Calculated properties

crystal; space group; method; calculated bandgap [eV]
Li13Cu4MgAl15Se7S25; P1; HSE06; 4.0
Tl2GeAs2S6; P-3; HSE06; 1.3